Calculated properties

hexagonal Ti2GaC(0001) on a cubic zinc sulfide (110) substrate by r2SCAN+rVV10 (remark: this method failed a lab check: work of separation) => work of separation (WoS) 3.00 J/m²
GeK2Se3 [P-1], H interstitial defect by hybrid DFT (HSE06) => transition level (−1/+1) above E_v 1.61 eV, transition level (−1/+1) below E_c 1.06 eV
ordered Ta0.5Nb0.5Pt [Cmmm] by DFT (r2SCAN) => plasma frequency along the a axis 6.5 eV, plasma frequency along the b axis 6.2 eV, ħω_p,c 6.7 eV
O4WZn [P2/c] by r2SCAN+rVV10 => longitudinal sound velocity 5.58 km s⁻¹, transverse sound speed c_T 2.74 km s⁻¹, Debye temperature θ_D 410 K
B2ErFe2 [I4/mmm] by DFT (r2SCAN) => plasma frequency ω_p 4.25 eV, square root of the mean-square Fermi velocity 5.19 ×10⁵ m/s, resistivity–mean free path product (ρλ) 15.3 ×10⁻¹⁶ Ω m², plasma frequency along the direction where it is lowest 3.86 eV, plasma frequency along the direction where it is highest 4.94 eV, electrical resistivity times electron mean free path (ρ·λ) for transport along the best axis 13.1 ×10⁻¹⁶ Ω m²
Mg2N3Ta [C2/c] by M11-L => hole effective mass (harmonic mean over directions) 0.671 m_0
AgAu3In5 [I-4m2] by PET-OMat-S (machine-learned potential) => average volume per atom 24.1 A^3/atom
Fm-3m Ag(111) on P63/mmc CuAlO2(10-10), fit 3 by r2SCAN+rVV10 (remark: this method failed a lab check: work of separation) => work of separation (WoS) 0.818 J/m²
MnO4Pt [Cmmm] by r2SCAN+U => N(E_F) with SOC 0.19 per eV per atom
AlNi6Sc2 [P-3m1] by DFT (r2SCAN) => real part of the dielectric constant at a wavelength of 633 nm -6.8, imaginary part of the relative permittivity at 633 nm 23
Pd2Si on BeTe(110) by r2SCAN with HSE06 band edges (remark: this method failed a lab check: a barrier's change between two contacts on one III–V crystal; this method failed a lab check: a barrier's change between two nitrides or other such compounds on Si or Ge) => barrier height Φ_Bn 1.77 eV, barrier height Φ_Bp 0.641 eV
GaNi2V(100) slab [I4/mmm], 3.9-Å-thick slab by HSEsol (remark: doubtful: it includes the strain energy of another functional's geometry) => surface energy γ 2.20 J/m²